1. ScPd6Zn3 in P21/m: DFT (r2SCAN) mean Bader charge (Sc) 1.63 e, mean Bader charge (Pd) -0.51 e, mean Bader charge (Zn) 0.48 e